With r2SCAN+rVV10, we obtain for rhombohedral HgHf3Te6 (space group R3m, #160) a unit cell volume (hexagonal axes) of 934.8 Å³ and a number of formula units Z of 3. With EAM (force field), we obtain for Ti4TaAl5 (space group P4/mmm) (remark: doubtful: it relaxed to a cell whose proportions differ from the given one's by over 8%) a unit cell volume of 174.6 Å³ and a number of formula units Z of 1. With DFT (r2SCAN), we obtain for hexagonal HfCoGa (space group P-62m, #189) a unit cell volume (Z = 3) of 135.7 Å³. Calculations on tetragonal Pt2SeS (space group P4/mmm, #123) with DFT (r2SCAN) yield a unit cell volume of 68.09 Å³, a number of formula units Z of 1 and a volume per atom of 17.02 Å³. With rVV10, we obtain for GeAs2Te4 (space group R-3m) a unit cell volume (hexagonal axes) of 617.4 Å³ and a number of formula units Z of 3. With MACE-MPA-0 (machine-learned potential), we obtain for cubic MgLa4P4O (space group P-43m, #215) a unit cell volume (Z = 1) of 247.8 Å³ and a volume per atom of 24.78 Å³. Calculations on Cd2SeS (space group Pmn21) with AM05 yield a unit cell volume of 214.9 Å³ and a number of formula units Z of 2. With DFT (r2SCAN), we obtain for SrCa2Ga9 (space group R-3m) a unit cell volume (hexagonal axes) of 737.1 Å³ and a number of formula units Z of 3. With DFT-PBE, we obtain for cubic Pb4C3Ge (space group P-43m, #215) a unit cell volume (8 atoms) of 178.4 Å³. With PET-MAD-S 1.6 (machine-learned potential), we obtain for trigonal copper gallium diselenide (CuGaSe2) (space group P3m1, #156) a unit cell volume (4 atoms) of 88.44 Å³. Calculations on rhombohedral BaSr2In3Sn3H3 (space group R3, #146) with PBE0+SOC yield a unit cell volume (hexagonal axes, Z = 3) of 913.0 Å³. Calculations on triclinic C12H12AgN3O5 (space group P-1, #2) with r2SCAN+rVV10 yield a unit cell volume (66 atoms) of 607.2 Å³.